Computed values

r2SCAN run on ZnAlON [Pmn2_1, orthorhombic] finished: cell volume V (8 atoms) = 91.28 Å³
SevenNet-0 (machine-learned potential) run on HfSn3O8 [P-42m, tetragonal] finished: volume of the unit cell = 141.9 Å³, number of atoms in the cell = 12, volume per atom = 11.82 Å³
r2SCAN run on NiRu2 [P-3m1, trigonal] finished: unit-cell volume = 38.19 Å³, number of atoms in the cell = 3
PET-OMat-S (machine-learned potential) run on Sc2InGaN4 [Amm2, orthorhombic] finished: volume of the conventional unit cell = 228.9 Å³, number of formula units Z = 2
PBE+U run on BaCo2O3 [Cmmm, orthorhombic] finished: unit cell volume = 191.0 Å³, number of formula units Z = 2
PBE run on MnFe2Ni3 [P2/m, monoclinic] finished: unit cell volume (6 atoms) = 69.88 Å³
r2SCAN+rVV10 run on K2TbYTe4 [P2/m, monoclinic] finished: conventional cell volume = 279.9 Å³, number of formula units Z = 1
MS-PBEl run on Sc2PN [P4/mmm, tetragonal] finished: unit cell volume (Z = 1) = 62.31 Å³
r2SCAN+SOC run on Ta2MoAu [Fm-3m, cubic] finished: volume of the unit cell = 274.1 Å³, number of formula units Z = 4
PET-OMAD-S (machine-learned potential) run on MgYCuAs2 [P3m1, trigonal] finished: volume of the conventional unit cell (5 atoms) = 100.2 Å³
r2SCAN run on Ta2NbFe8Ga [P3m1, trigonal] finished: cell volume V = 159.0 Å³, number of atoms in the cell = 12
r2SCAN+rVV10 run on Cs6O2IBr [P-6m2, hexagonal] finished: cell volume V = 374.6 Å³, number of formula units Z = 1
PBE run on Mg2BiCl [R3m, rhombohedral] finished: cell volume V (hexagonal axes) = 333.9 Å³, number of atoms in the cell = 12
EAM (force field) run on TaMo4 [R-3m] finished: unit-cell volume (hexagonal axes) = 240.1 Å³, number of formula units Z = 3
PBE+U run on NaCrCl3 [Cc, monoclinic] finished: unit cell volume = 482.8 Å³, number of formula units Z = 4
OFR2 run on ZrNH [F-43m] finished: volume of the conventional unit cell = 124.2 Å³, number of atoms in the cell = 12
LDA run on Ba3Pb2 [P4_32_12, tetragonal] finished: volume of the conventional unit cell (Z = 4) = 759.2 Å³, volume per atom = 37.96 Å³
PBEsol run on HgTe [F-43m] finished: unit cell volume = 278.0 Å³, number of formula units Z = 4, volume per atom = 34.75 Å³
r2SCAN run on gamma′-Fe3NiN finished: cell volume = 53.40 Å³, number of formula units Z = 1, volume per atom = 10.68 Å³
rev-vdW-DF2 run on B2NP [P-6m2, hexagonal] finished: cell volume = 49.09 Å³, number of formula units Z = 1
r2SCAN run on Ba2Am(BO3)2 [C2/m, monoclinic] finished: conventional cell volume (Z = 2) = 324.9 Å³, volume per atom = 14.77 Å³
MACE-MPA-0 (machine-learned potential) run on Ge2N2O [Cc] finished: cell volume V (20 atoms) = 272.9 Å³
r2SCAN run on MnO (manganese monoxide) [P4_2/mnm, tetragonal] finished: unit cell volume (Z = 4) = 107.9 Å³
r2SCAN run on SrMgPt2Si2 [P-3m1, trigonal] finished: conventional cell volume (Z = 1) = 115.3 Å³
r2SCAN run on MgTaNbO6 [P2_1/c, monoclinic] finished: volume of the unit cell (36 atoms) = 408.6 Å³
r2SCAN+D3(BJ) run on HgSbO2I [P2_1/m, monoclinic] finished: volume of the conventional unit cell (Z = 2) = 231.9 Å³
PBE+D3(BJ) run on MgSn2O3 [P21/m] finished: cell volume V (Z = 2) = 205.0 Å³, volume per atom = 17.08 Å³
PBEsol run on Bi4Se3 [R-3m, rhombohedral] finished: unit cell volume (hexagonal axes) = 621.7 Å³, number of formula units Z = 3
SevenNet-0 (machine-learned potential) run on InPb [C2/m, monoclinic] finished: cell volume = 120.6 Å³, number of formula units Z = 2
SevenNet-l3i5 (machine-learned potential) run on V2MnPd8 [C2/m, monoclinic] finished: cell volume = 328.6 Å³, number of atoms in the cell = 22, volume per atom = 14.94 Å³
r2SCAN+rVV10 run on NiMn2P3O9F3 [P-3m1, trigonal] finished: cell volume = 422.3 Å³, number of atoms in the cell = 36, volume per atom = 11.73 Å³
HSE06 run on Ba2Al7Si [P-4m2, tetragonal] finished: conventional cell volume (Z = 1) = 231.3 Å³